First-principles data

tetragonal Pt5 Si1 Sn1 [P4/mmm, no. 123] was studied in DFT-r2SCAN, where its states at the Fermi level equals 0.14 per eV per atom.
Within DFT-r2SCAN, Y3RuRh [P21/c] is found to have a states at the Fermi level of 0.62 per eV per atom.
orthorhombic In1 La1 Mg1 [Imma, no. 74] was studied in DFT-r2SCAN, where its states at the Fermi level equals 0.52 per eV per atom.
Within r2SCAN+rVV10, Sn5Se6 [C2/m] is found to have a states at the Fermi level of 0.33 per eV per atom.
Within r2SCAN+rVV10, orthorhombic Cl1 Se1 Zr1 [Pmmn, no. 59] is found to have a states at the Fermi level of 0.44 per eV per atom.
monoclinic Cu1 Pt1 Zn4 [C2/m, no. 12] was studied in DFT-r2SCAN, where its states at the Fermi level equals 0.28 per eV per atom.
LaYNi4 [F-43m] was studied in DFT-r2SCAN, where its states at the Fermi level equals 0.42 per eV per atom.
Within r2SCAN+rVV10, monoclinic N1 P2 S1 Sr6 [P21/c, no. 14] is found to have a states at the Fermi level of 0.22 per eV per atom.
FeSn [Pmma] was studied in DFT-r2SCAN, where its states at the Fermi level equals 0.49 per eV per atom.
tetragonal ordered YMg0.2Zn0.8 [P4/mmm, no. 123] was studied in DFT-r2SCAN, where its states at the Fermi level equals 0.97 per eV per atom.
Within DFT-r2SCAN, orthorhombic Ba1 Ca2 Pt1 [Cmcm, no. 63] is found to have a states at the Fermi level of 0.51 per eV per atom.
cubic Fe3 Si1 [Pm-3m, no. 221] was studied in DFT-r2SCAN, where its states at the Fermi level equals 0.48 per eV per atom.